Calculated properties

When orthorhombic In$_{2}$AlN$_{2}$P (space group No. 44) is calculated with BEEF-vdW, the cell volume V is 207.1 Å³, the number of atoms in the cell is 12 and the volume per atom is 17.26 Å³.

When monoclinic AgTl$_{3}$Te$_{2}$ (space group No. 14) is calculated with r2SCAN+rVV10, the cell volume V (24 atoms) is 733.4 Å³.